DFT-r2SCAN predicts that the (111) surface of Cr3Co (Pm-3n) (ending in 3 Cr over Co) has a vacuum work function of 3.94 eV.
DFT-r2SCAN predicts that the (105) facet of As4 Ca1 Cu6 (I4/mmm, tetragonal) has a vacuum work function of 4.65 eV.
DFT-r2SCAN gives the (110) surface of TiTaC2 (P4/mmm) a vacuum work function of 3.77 eV.
DFT-r2SCAN gives the (110) facet of Ir1 La1 Si3 (I4mm, tetragonal) a vacuum work function of 4.01 eV.
DFT-r2SCAN gives the (001) facet of O6 Sr2 Ta1 Zr1 (C2/m, monoclinic) (top layer a half-occupied layer of Zr, then O) a vacuum work function of 2.35 eV.
DFT-r2SCAN predicts that a (001) film of TiIn (about 10 Å thick ({10-10} on the underlying hexagonal axes), with Au for the outermost In) (remark: doubtful) has a vacuum work function of 4.39 eV.
DFT-r2SCAN gives the (331) facet of Co1 Ge2 (Fm-3m, cubic) (without spin polarization) a vacuum work function of 4.74 eV.
DFT (LDA) predicts that the (10-10) facet of Ir1 Sn1 Th1 (P-62m, hexagonal) has a vacuum work function of 3.33 eV.
DFT-r2SCAN gives the (10-11) surface of Nb2SnC MAX phase (P63/mmc) (ending in Sn over Nb and C) a vacuum work function of 3.80 eV.
DFT-r2SCAN predicts that the (130) surface of V3O (P21/m) has a vacuum work function of 4.21 eV.
DFT-r2SCAN gives the (11-1) surface of MnFe4Ga (P-1) a vacuum work function of 4.15 eV.
DFT-r2SCAN gives the (100) facet of Au5 Ge1 Pd6 (Immm, orthorhombic) a vacuum work function of 5.07 eV.